Simulation summary

[optB88-vdW] PtMoSe3Te (P3m1, No. 156): conventional cell volume = 139.5 Å³, number of atoms in the cell = 6, volume per atom = 23.26 Å³
[r2SCANh] Ba6SrCuSn8O24 (Cmcm, No. 63): unit cell volume (160 atoms) = 2216 Å³
[WC] CuHf (Pm-3m, No. 221): unit cell volume (Z = 1) = 32.88 Å³
[rMS-RPBEl] MgLaRu2Ge2 (P4mm): cell volume (6 atoms) = 119.3 Å³
[PET-MAD-S 1.6 (machine-learned potential)] GeGa2Te4 (R-3m, No. 166): volume of the conventional unit cell (hexagonal axes) = 566.7 Å³, number of atoms in the cell = 21
[Stillinger-Weber (force field)] ordered ZnS0.25Te0.5Se0.25 (Pmm2, No. 25): unit cell volume (8 atoms) = 199.5 Å³
[r²SCAN] Sc3Ru3Ge2B (P-62m, No. 189): cell volume V = 133.7 Å³, number of atoms in the cell = 9, volume per atom = 14.85 Å³
[MACE-MPA-0 (machine-learned potential)] Ti2PtPd (Cmmm, No. 65): cell volume = 124.9 Å³, number of atoms in the cell = 8